KCaBe2(BO3)2F in P-31c was studied in r²SCAN, where its Bader volume averaged over K sites equals 17.4 Å³, its Bader volume averaged over Ca sites equals 11.7 Å³, its Bader volume averaged over Be sites equals 1.4 Å³, its Bader volume averaged over B sites equals 1.7 Å³, its Bader volume averaged over O sites equals 15.2 Å³ and its Bader volume averaged over F sites equals 13.7 Å³.
Within r2SCAN+rVV10, C12H15NO4S in P-1 is found to have a N-site Vzz of -9.23 ×10²¹ V/m², an EFG asymmetry (N) of 0.40, a magnitude of CQ(N) of 4.56 MHz, a position of the highest-frequency peak in the nitrogen NQR spectrum of 3.88 MHz, a S-site Vzz of 5.44 ×10²¹ V/m² and an EFG asymmetry (S) of 0.19.
Within r²SCAN, YAuOSe in P4/nmm is found to have a V/N of 18.3 Å³/atom.
Ba2SnZr3O9 in P4/mmm was studied in GGA-PBEsol, where its calculated lowest direct band-gap energy E_dir equals 3.128 eV.
Within a dielectric-dependent hybrid+SOC, the β-AlGaO3/β-Al1.25In0.25Ga0.5O3 heterojunction, strained to β-Ga2O3 (010) (remark: this method failed a lab check: barrier for holes) is found to have a VBO (first layer − the second layer) of 0.118 eV.
Within HSE, P on Si's site next to a vacancy of Si in β-Si3N4 in P63/m (remark: the host may rearrange around P_Si–v_Si(0); P_Si–v_Si can rearrange into a lower defect; v_Si can rearrange into a lower defect) is found to have an Eb (positive if bound) for P(Si)¹⁺ + V(Si)¹⁻ -> (P(Si)–V(Si))⁰ of 1.57 eV.
ordered Ba0.5Ca0.5PtSn2 in Amm2 was studied in r²SCAN, where its n(Ba 5p) per atom summed over filled states equals 5.9, its occupied Ba 5p band centre relative to EF equals -13.78 eV, its n(Pt 5d) per atom summed over filled states equals 9.1, its occupied Pt 5d band centre relative to EF equals -3.60 eV, its n(Sn 5s) per atom summed over filled states equals 1.6 and its occupied Sn 5s band centre relative to EF equals -7.35 eV.
Within r²SCAN, 10H-carborundum in P3m1 is found to have a Si RMS displacement per axis at 0 K of 0.039 Å and a C RMS displacement per axis at 0 K of 0.047 Å.